DFT results

At the HSE06 + spin-orbit coupling level, alpha-RuP4 (space group P21/c) shows an intrinsic σ/τ along the most conductive axis at 900 K of 0.0028 ×10¹⁸ per Ω m s, an electrical conductivity divided by relaxation time (undoped, second-best conducting axis, 900 K) of 0.0025 ×10¹⁸ per Ω m s and an undoped σ/τ along the least conducting axis at 900 K of 0.0015 ×10¹⁸ per Ω m s. At the HSE06 + spin-orbit coupling level, YN (space group P6$_3$/mmc) shows an undoped conductivity σ along lattice vector a divided by scattering time τ at 900 K of 8.9e-05 ×10¹⁸ per Ω m s and a c-axis electrical conductivity per relaxation time σ/τ of the undoped material at 900 K of 0.00031 ×10¹⁸ per Ω m s. According to r2SCAN + spin-orbit coupling, SnZnAg$_2$TeS$_3$ (space group Cm) (remark: The undoped crystal's own electrons and holes change the coefficient by 10 μV/K or more up to 10¹⁹ per cm³ at 600 K and up to 10²⁰ at 900 K, and the second set's often at heavier doping and lower temperature too. Those values, of which some even have their sign reversed, hang on the gap, and on giving electrons and holes the same relaxation time. r2SCAN usually makes a gap too narrow. HSE06 gives these bands a gap of 0.89 eV) has an undoped σ/τ along the least conducting axis at 300 K of 0.0020 ×10¹⁸ per Ω m s, an undoped σ/τ along the least conducting axis at 600 K of 0.16 ×10¹⁸ per Ω m s and an undoped σ/τ along the least conducting axis at 900 K of 0.77 ×10¹⁸ per Ω m s. According to r2SCAN + spin-orbit coupling, TlNaO$_2$ (space group R$\bar{3}$m) (remark: The undoped crystal's own electrons and holes change the coefficient by 10 μV/K or more up to 10¹⁹ per cm³ at 900 K, and the second set's often at heavier doping and lower temperature too. Those values hang on the gap, and on giving electrons and holes the same relaxation time. r2SCAN usually makes a gap too narrow. HSE06 gives these bands a gap of 1.80 eV) has an undoped conductivity σ along lattice vector a divided by scattering time τ at 600 K of 0.00056 ×10¹⁸ per Ω m s, an undoped conductivity σ along lattice vector a divided by scattering time τ at 900 K of 0.031 ×10¹⁸ per Ω m s, a c-axis electrical conductivity per relaxation time σ/τ of the undoped material at 600 K of 0.00047 ×10¹⁸ per Ω m s and a c-axis electrical conductivity per relaxation time σ/τ of the undoped material at 900 K of 0.026 ×10¹⁸ per Ω m s. At the r2SCAN + spin-orbit coupling level, GeAsP (space group P2$_1$) (remark: The undoped crystal's own electrons and holes change the coefficient by 10 μV/K or more up to 10¹⁸ per cm³ at 900 K, and the second set's often at heavier doping and lower temperature too. Those values hang on the gap, and on giving electrons and holes the same relaxation time. r2SCAN usually makes a gap too narrow. HSE06 gives these bands a gap of 1.42 eV) shows an intrinsic σ/τ along the most conductive axis at 600 K of 0.00030 ×10¹⁸ per Ω m s, an intrinsic σ/τ along the most conductive axis at 900 K of 0.021 ×10¹⁸ per Ω m s, an electrical conductivity divided by relaxation time (undoped, second-best conducting axis, 600 K) of 0.00019 ×10¹⁸ per Ω m s, an electrical conductivity divided by relaxation time (undoped, second-best conducting axis, 900 K) of 0.013 ×10¹⁸ per Ω m s, an undoped σ/τ along the least conducting axis at 600 K of 0.00018 ×10¹⁸ per Ω m s and an undoped σ/τ along the least conducting axis at 900 K of 0.013 ×10¹⁸ per Ω m s. At the HSE06 + spin-orbit coupling level, Bi$_2$Pt$_4$Hf$_3$Sb$_2$ (space group I$\bar{4}$2m) shows an undoped conductivity σ along lattice vector a divided by scattering time τ at 600 K of 0.0080 ×10¹⁸ per Ω m s, an undoped conductivity σ along lattice vector a divided by scattering time τ at 900 K of 0.14 ×10¹⁸ per Ω m s, a c-axis electrical conductivity per relaxation time σ/τ of the undoped material at 600 K of 0.0015 ×10¹⁸ per Ω m s and a c-axis electrical conductivity per relaxation time σ/τ of the undoped material at 900 K of 0.031 ×10¹⁸ per Ω m s. At the r2SCAN + spin-orbit coupling level, SnCu$_2$Se$_2$S (space group Cmc2$_1$) (remark: The undoped crystal's own electrons and holes change the coefficient by 10 μV/K or more up to 10¹⁹ per cm³ at 300 K, up to 10²⁰ at 600 K and up to 10²⁰ at 900 K, and the second set's often at heavier doping and lower temperature too. Those values, of which some even have their sign reversed, hang on the gap, and on giving electrons and holes the same relaxation time. r2SCAN usually makes a gap too narrow. HSE06 gives these bands a gap of 0.43 eV) shows an undoped conductivity σ along lattice vector a divided by scattering time τ at 300 K of 0.38 ×10¹⁸ per Ω m s, an undoped conductivity σ along lattice vector a divided by scattering time τ at 600 K of 1.3 ×10¹⁸ per Ω m s, an undoped conductivity σ along lattice vector a divided by scattering time τ at 900 K of 2.6 ×10¹⁸ per Ω m s, a b-axis electrical conductivity per relaxation time σ/τ of the undoped material at 300 K of 0.75 ×10¹⁸ per Ω m s, a b-axis electrical conductivity per relaxation time σ/τ of the undoped material at 600 K of 2.1 ×10¹⁸ per Ω m s and a b-axis electrical conductivity per relaxation time σ/τ of the undoped material at 900 K of 4.4 ×10¹⁸ per Ω m s. According to r2SCAN + spin-orbit coupling, orthorhombic InAgSe$_2$ (remark: The undoped crystal's own electrons and holes change the coefficient by 10 μV/K or more up to 10¹⁸ per cm³ at 600 K and up to 10¹⁹ at 900 K, and the second set's often at heavier doping and lower temperature too. Those values, of which some even have their sign reversed, hang on the gap, and on giving electrons and holes the same relaxation time. r2SCAN usually makes a gap too narrow. HSE06 gives these bands a gap of 0.99 eV) has an undoped conductivity σ along lattice vector a divided by scattering time τ at 300 K of 0.00012 ×10¹⁸ per Ω m s, an undoped conductivity σ along lattice vector a divided by scattering time τ at 600 K of 0.036 ×10¹⁸ per Ω m s, an undoped conductivity σ along lattice vector a divided by scattering time τ at 900 K of 0.30 ×10¹⁸ per Ω m s, a b-axis electrical conductivity per relaxation time σ/τ of the undoped material at 300 K of 9.9e-05 ×10¹⁸ per Ω m s, a b-axis electrical conductivity per relaxation time σ/τ of the undoped material at 600 K of 0.032 ×10¹⁸ per Ω m s and a b-axis electrical conductivity per relaxation time σ/τ of the undoped material at 900 K of 0.27 ×10¹⁸ per Ω m s. At the HSE06 + spin-orbit coupling level, CdMgSi$_2$As$_4$ (space group I$\bar{4}$) shows a 900 K conductivity-to-relaxation-time ratio (undoped) of 5.5e-05 ×10¹⁸ per Ω m s. According to r2SCAN + spin-orbit coupling, Y$_2$CH$_2$ (space group P$\bar{3}$m1) (remark: The undoped crystal's own electrons and holes change the coefficient by 10 μV/K or more up to 10²⁰ per cm³ at 300 K, up to 10²⁰ at 600 K and up to 10²⁰ at 900 K, and the second set's often at heavier doping and lower temperature too. Those values, of which some even have their sign reversed, hang on the overlap, and on giving electrons and holes the same relaxation time. r2SCAN can close a real gap. HSE06 gives these bands no gap) has a 300 K conductivity-to-relaxation-time ratio (undoped) of 29 ×10¹⁸ per Ω m s, a 600 K conductivity-to-relaxation-time ratio (undoped) of 30 ×10¹⁸ per Ω m s and a 900 K conductivity-to-relaxation-time ratio (undoped) of 33 ×10¹⁸ per Ω m s. At the HSE06 + spin-orbit coupling level, InBaGeF (space group P4/nmm) shows an undoped conductivity σ along lattice vector a divided by scattering time τ at 300 K of 150 ×10¹⁸ per Ω m s, an undoped conductivity σ along lattice vector a divided by scattering time τ at 600 K of 160 ×10¹⁸ per Ω m s and an undoped conductivity σ along lattice vector a divided by scattering time τ at 900 K of 170 ×10¹⁸ per Ω m s. At the r2SCAN + spin-orbit coupling level, AuCu$_2$SbS$_4$ (space group I$\bar{4}$2m) (remark: The undoped crystal's own electrons and holes change the coefficient by 10 μV/K or more up to 10²⁰ per cm³ at 300 K, up to 10²⁰ at 600 K and up to 10²¹ at 900 K, and the second set's often at heavier doping and lower temperature too. Those values hang on the overlap, and on giving electrons and holes the same relaxation time. r2SCAN can close a real gap. HSE06 gives these bands a gap of 0.34 eV) shows an undoped conductivity σ along lattice vector a divided by scattering time τ at 300 K of 4.2 ×10¹⁸ per Ω m s, an undoped conductivity σ along lattice vector a divided by scattering time τ at 600 K of 8.5 ×10¹⁸ per Ω m s, an undoped conductivity σ along lattice vector a divided by scattering time τ at 900 K of 14 ×10¹⁸ per Ω m s, a c-axis electrical conductivity per relaxation time σ/τ of the undoped material at 300 K of 3.7 ×10¹⁸ per Ω m s, a c-axis electrical conductivity per relaxation time σ/τ of the undoped material at 600 K of 7.8 ×10¹⁸ per Ω m s and a c-axis electrical conductivity per relaxation time σ/τ of the undoped material at 900 K of 13 ×10¹⁸ per Ω m s.